Ba3Bi2O6 (I4/mmm) was studied in r²SCAN + spin-orbit coupling (remark: The undoped crystal's own electrons and holes change the coefficient by 10 μV/K or more up to 10¹⁸ per cm³ at 600 K and up to 10¹⁹ at 900 K, and the second set's often at heavier doping and lower temperature too. Those values hang on the gap, and on giving electrons and holes the same relaxation time. r2SCAN usually makes a gap too narrow. HSE06 gives these bands a gap of 1.00 eV), where its undoped conductivity σ divided by scattering time τ at 600 K equals 0.022 ×10¹⁸ per Ω m s and its undoped conductivity σ divided by scattering time τ at 900 K equals 0.28 ×10¹⁸ per Ω m s. AlInMg3 (Pnma) was studied in r²SCAN, where its C44 equals 25.6 GPa, its C55 equals 29.9 GPa and its C66 equals 27.8 GPa. When undoped InGaO3 (β-Ga2O3 type, C2/m) is measured, the band gap is 3.3 eV (approximate). A randomly substituted solid solution of InGaO3 (R-3c) was studied in HSE06, where its computed band gap equals 3.29 eV. The (0001) surface of Sc2Te3 (R-3c) (9.9 Å film) was studied in HISS (remark: doubtful: it includes the strain energy of another functional's geometry), where its surface energy σ equals 0.06 J m⁻². Within r²SCAN+rVV10, Mo(110) on YF3(111) (β-YF3 structure) (remark: this method failed a lab check: a work of adhesion's change between two substrates) is found to have an ideal work of separation (W_sep) of 0.85 J m⁻², a Wad (capped at 2γ_metal) of 0.85 J m⁻² and a Young's contact angle of 138 degrees. HfZr3Ir2 (Pmc21) was studied in r²SCAN, where its Hf 5d partial density of states at the Fermi level per eV per Hf atom equals 0.69, its Zr 4d partial density of states at the Fermi level per eV per Zr atom equals 0.77 and its Ir 5d partial density of states at the Fermi level per eV per Ir atom equals 0.25. Within r²SCAN+U, CrO6SbSn (P-31c) is found to have an E above hull of 56 meV/atom, a crystal density of 6.49 g/cm³ and a spin-orbit-corrected formation energy per atom of -1.927 eV atom⁻¹. the cobalt monoboride(121) surface (Cmcm) was studied in r²SCAN, where its work function equals 4.95 eV. Co2RuZr3 (P4/mmm) was studied in r²SCAN, where its modulus of rigidity (G) equals 73.5 GPa, its modulus of elasticity equals 190 GPa, its ν equals 0.29, its crystal density equals 8.11 g/cm³, its bulk modulus equals 152 GPa and its elastic anisotropy (universal index) equals 0.14. Within MACE-MPA-0 (machine-learned potential), Ag2AsNaO4 (I-42m) is found to have an average volume per atom of 16.1 Å3/atom. Ag2ScZn2 (Cm) was studied in r²SCAN, where its electronic density of states at the Fermi level N(EF) equals 0.29 per eV per atom. Within r²SCAN, AgSr (Pnma) is found to have a (ρλ)_max (worst transport axis) of 33.5 ×10⁻¹⁶ Ω m². RhRu3Zr4 (Pmmm) was studied in r²SCAN, where its dip position in the reflection spectrum equals 540 nm and its dip reflectance equals 46 %. Within r²SCAN+rVV10, cubic RuS2(100) covered by Cu3Au-type VIr3(100) (remark: this method failed a lab check: work of separation) is found to have a separation work of 3.58 J m⁻². Within r²SCAN, GePY2 (Cmcm) is found to have a C11 of 163 GPa, a C12 of 43.6 GPa, a C13 of 67.7 GPa, a C22 of 172 GPa, a C23 of 29.4 GPa and a C33 of 157 GPa. Within HSE06, a Te-on-S substitution in RbSTl (P3m1) (1 in every 9 substituted) is found to have a computed largest energy gap near the Fermi level of 2.185 eV and a computed energy gap between occupied and unoccupied states of 2.185 eV. AgPS4Zn (Pna21) was studied in r²SCAN, where its clamped-ion dielectric permittivity ε(∞) equals 5.81, its ionic contribution to the dielectric constant equals 2.74, its refractive index n equals 2.41, its Δn equals 0.064, its below-bandgap Fresnel reflectance equals 0.171 and its optical polarizability equals 21.5 Å³ per formula unit. Within r²SCAN, Fe3Pd4 (R3) is found to have a spin polarisation of the electronic states near the Fermi level of -66.23 % and a maximum site-projected spin moment of 3.312 μB. Fe6NRh3 (R-3m) was studied in r²SCAN, where its electronic density of states at the Fermi level N(EF) equals 0.68 per eV per atom. Within HSE06 + spin-orbit coupling, electron transport in GaInO5Sr2 (Cmc21) is found to have a maximum S²σ/τ at 300 K of 2.4 ×10¹⁰ W/(m K² s), a maximum S²σ/τ at 600 K of 6.6 ×10¹⁰ W/(m K² s) and a maximum S²σ/τ at 900 K of 12 ×10¹⁰ W/(m K² s). Within r²SCAN, the Ga4Sr3(001) surface (Immm) (Sr termination above Ga) is found to have a work function of 2.54 eV. Within HSE06 + spin-orbit coupling, electrons in Ca5Al6O14 (Cmc21) is found to have a S (900 K, doping 1e+18 cm⁻³) of -531 μV K⁻¹, a S (900 K, doping 1e+19 cm⁻³) of -335 μV K⁻¹ and a S (900 K, doping 1e+20 cm⁻³) of -154 μV K⁻¹. A Mg-on-Al substitution in aluminium thiophosphate (P-42c) was studied in r²SCAN+rVV10 with HSE06 band edges, where its no. of unpaired e⁻ (charge +1) equals 0.00, its no. of unpaired e⁻ (charge 0) equals 1 and its no. of unpaired e⁻ (charge -1) equals 0.00. Within r²SCAN+rVV10, the magnesium gallium sulfide(110) surface (I-4) is found to have a surface energy σ of 0.75 J m⁻². CaCm(PO4)2 (P-1) was studied in r²SCAN, where its nearest-neighbour P–O distance equals 1.53 Å, its nearest-neighbour distance d(Cm–O) equals 2.40 Å and its nearest-neighbour Ca–O distance equals 2.42 Å. CaN2 (I4/mmm) was studied in HSE06, where its computed band gap equals 0.84 eV. Within r²SCAN, Rb3Tl2PuO6 (C2/m) is found to have an effective electron mass at 4° to the a direction of 3.1 m_e and an electron effective mass at 4° from c* of 9.5 m_e. AuBiOTe (Cmme) (under 1.5 GPa pressure) was studied in GGA-PBEsol (remark: without LO-TO splitting), where its highest phonon wavenumber at q = 0 (without LO–TO splitting) equals 378 1/cm. MgRh2Y6 (Immm) was studied in r²SCAN, where its formation energy from the elements equals -0.47 eV atom⁻¹. Within r²SCAN, a Hf-on-Zr substitution (7-fold site) in Ge4Zr5 (P63/mcm) (1 in every 20 substituted) is found to have a substitutional energy of 0.30 eV. Br2ISc (C2/m) was studied in rev-vdW-DF2, where its average volume per atom equals 32.9 Å3/atom. Within r²SCAN+D3(BJ)-ATM, Ag2CaSSiTe3 (Cm) is found to have a min. optical phonon freq. at Γ (imag. as negative) of 10.80 1/cm, a direction-averaged optical dielectric constant of 7.412 and a long-wavelength index of refraction (isotropic average) of 2.722.